Crystal & Symmetry & Case & Functional & Remark & Result \\
\hline
V6FeGe & Pm-3 & - & r2SCAN & - & nearest-neighbour spacing d(V–V) 2.28 Å; V–Fe nearest-neighbor distance 2.61 Å; V–Ge nearest-neighbor distance 2.64 Å \\
RbAuS2O8 & P-1 & - & r2SCAN+D4 & doubtful: it includes the strain energy of another functional's geometry & ΔH$_f$ -1.4 eV/atom \\
HfZrNbAu & P4mm, tetragonal & - & r2SCAN & metallic, and in good metals electrons carry most of the heat & bulk-to-shear modulus ratio 3.79; longitudinal wave velocity 3.98 km/s; transverse sound velocity 1.76 km/s; mean sound speed 1.99 km/s; Debye characteristic temperature 219 K; glass limit of κ$_{lat}$ 0.57 W m⁻¹ K⁻¹ \\
Sr2ClF3 & P-3m1 & - & HSE06 & - & theoretical min. direct gap 7.57 eV; bandgap calculated with spin–orbit coupling (SOC) 7.55 eV \\
Ge$_5$Te$_4$Se & I4/mmm, tetragonal & conduction-band electrons & HSE06 + SOC & - & thermopower at 600 K for a doping level of 1e+19 cm⁻³ -304 μV/K; thermopower at 600 K for a doping level of 1e+20 cm⁻³ -221 μV/K; thermopower at 600 K for a doping level of 1e+21 cm⁻³ -104 μV/K \\
V$_3$Te & Pm-3n, cubic & - & r2SCAN & - & density ρ 7.89 g cm⁻³; energy relative to competing phases 161 meV/atom; total DOS at the Fermi energy 0.62 per eV per atom \\
Ag$_4$ZrS$_4$ & I-42m, tetragonal & - & r2SCAN & signs depend on the cell's orientation & piezoelectric coefficient e14 -0.34 C m⁻²; piezoelectric coefficient e36 0.00 C m⁻² \\
MnSbSe2Br & Pnma & - & r2SCAN+rVV10 & - & maximum spin moment within an atomic sphere 4.37 μB; energy difference E$_{non}$-AM − E$_{AM}$ between the most stable non-altermagnetic and altermagnetic orders -4.6 meV per magnetic atom \\
KB5O6(OH)4·2H2O & Aea2 & - & r2SCAN + SOC & - & valence-band spin splitting 0.00 meV; CB spin splitting 0.00 meV \\
C$_9$H$_8$N$_3$O$_5$SV & P2$_1$/m, monoclinic & - & r2SCAN+rVV10 & - & magnitude of the S quadrupole coupling constant 26.3 MHz; highest NQR transition frequency for S 13.5 MHz \\
Mn$_2$Pd$_6$B(110) surface & P4/mmm, tetragonal & - & r2SCAN & - & E$_{surf}$ 1.6 J m-2 \\
LaYAgGa & F-43m, cubic & - & r2SCAN & - & Ag 4d orbital occupancy per atom 9.7; E$_F$-referenced center of mass of the occupied Ag 4d partial DOS -5.20 eV; Ga 4s orbital occupancy per atom 1.2; E$_F$-referenced center of mass of the occupied Ga 4s partial DOS -6.04 eV; Ga 4p orbital occupancy per atom 2.5; E$_F$-referenced center of mass of the occupied Ga 4p partial DOS -1.51 eV \\
Mg2Si2As3P & C2 & at 600 K & r2SCAN & - & median heat-carrier MFP 98 nm; median v$_g$ (heat carriers) 3.1 km/s; median relaxation time τ of the heat carriers 27 ps \\
C4H5N3O2 & P1 & +3% uniaxial strain along [100], other dimensions held & HSE06+BSE & - & binding energy E$_b$ of the lowest-energy direct exciton 2.851 eV; optical gap (lowest bright exciton) 2.290 eV \\
Hf$_3$RhC & Cmcm, orthorhombic & - & r2SCAN & - & imaginary part of the interband dielectric function at 0.5 eV 57; imaginary part of the interband dielectric function at 0.75 eV 41; imaginary part of the interband dielectric function at 1 eV 37; imaginary part of the interband dielectric function at 1.25 eV 31; imaginary part of the interband dielectric function at 1.5 eV 27; imaginary part of the interband dielectric function at 2 eV 18 \\
Nb$_5$RuPt$_4$ & P4/mmm, tetragonal & - & r2SCAN & - & Drude plasma energy ħΩ_p 5.58 eV; Fermi velocity v$_F$ (rms) 5.00 ×10⁵ m/s; electrical resistivity times electron MFP 8.71 ×10⁻¹⁶ Ω m²; lowest free-carrier plasma energy 3.64 eV; maximum plasma energy ħω_p 6.33 eV; ρ × λ (best axis) 6.77 ×10⁻¹⁶ Ω m² \\
SrGeBr6 & Fm-3m & - & PBEsol & - & volume 41 Å³/atom \\
Cs$_2$(SH)Cl & P4/nmm, tetragonal & - & r2SCAN+rVV10 & - & hole effective mass in the ab plane 6.1 mₑ; hole effective mass along [001] 8.4 mₑ \\
C$_5$H$_7$NO$_5$S & P2$_1$/c, monoclinic & - & r2SCAN+rVV10 & - & V$_{zz}$(N) 12.0 ×10²¹ V/m²; asymmetry parameter of the electric field gradient at N 0.86; magnitude of the N quadrupole coupling constant 5.93 MHz; highest NQR transition frequency for N 5.72 MHz; V$_{zz}$(S) 8.99 ×10²¹ V/m²; asymmetry parameter of the electric field gradient at S 0.21 \\
Al$_2$BiP & I-42d, tetragonal & point defect Ag$_{Al}$ & the study of a defect (r2SCAN+rVV10, against HSE06's band edges) & - & mid-gap defect formation energy in the most favourable chemical-potential limit 1.89 eV \\
TaB$_2$ (10-11)/As$_2$Se$_3$ (010) interface & - & - & r2SCAN+rVV10 with HSE06 band edges & this method failed a lab check: a barrier's change between two metals on one substrate & barrier height Φ$_{Bn}$ 0.845 eV; barrier height Φ$_{Bp}$ 1.12 eV \\
La2Rh3IrGa4 & P-4m2 & - & r2SCAN & - & V$_{zz}$(La) 1.96 ×10²¹ V/m²; magnitude of the La quadrupole coupling constant 9.77 MHz; highest NQR transition frequency for La 2.09 MHz \\
blödite-type Na$_2$Mn(SO$_4$)$_2$·4H$_2$O & - & - & r2SCAN+U & - & √⟨u_a²⟩ of H at 298 K 0.178 Å; √⟨u_b²⟩ of H at 298 K 0.184 Å; H c-axis RMS displacement at 298 K 0.175 Å; √⟨u_a²⟩ of S at 298 K 0.098 Å; √⟨u_b²⟩ of S at 298 K 0.105 Å; S c-axis RMS displacement at 298 K 0.101 Å \\
CuNiO$_2$ & C2/m, monoclinic & at 300 K & r2SCAN+U & - & 3rd-order/2nd-order force ratio in percent for thermal displacements with classical statistics 18; four-phonon share of heat-carrying phonon scattering in per cent 6; percentage of lattice thermal conductivity from wave-like tunnelling 1 \\